PdIBr (I-4)
functional: evGW0 from r2SCAN
minimum direct band gap (evGW0): 1.91 eV

Na<sub>2</sub>Ge<sub>2</sub>O<sub>5</sub> (sodium digermanate) (P2<sub>1</sub>/c, No. 14)
functional: evGW0 from r2SCAN
minimum direct band gap (evGW0): 6.81 eV